First-principles data

SevenNet-l3i5 (machine-learned potential) run on CdZnO2 in P4/mmm finished: volume of the unit cell = 48.61 Å³, number of atoms in the cell = 4
PET-OMat-S (machine-learned potential) run on MnNiP in Pnma finished: volume of the unit cell = 136.1 Å³, number of atoms in the cell = 12
LDA run on rock-salt SrTe in Fm-3m finished: volume of the unit cell = 277.9 Å³, number of atoms in the cell = 8, volume per atom = 34.74 Å³
MACE-MPA-0 (machine-learned potential) run on Ba4CaZr5O15 in Cmmm finished: volume of the unit cell = 760.7 Å³, number of formula units Z = 2
PBEsol run on VMnIn2 in F-43m (remark: doubtful) finished: volume of the unit cell = 275.2 Å³, number of formula units Z = 4
r2SCAN+SOC run on YScZr6Cu4 in I4mm finished: volume of the unit cell = 477.2 Å³, number of atoms in the cell = 24
PBEsol run on Fe2Ni in Cmcm finished: volume of the unit cell (Z = 4) = 130.7 Å³
r2SCAN+rVV10 run on Y8Ge3Te5 in R-3m finished: volume of the unit cell (hexagonal axes) = 1335 Å³, number of formula units Z = 3, volume per atom = 27.81 Å³